DFT results

Task: estimate the PBEsol result for Y2Rh3Si (R-3m).
Answer: volume 16.8 Å³ per atom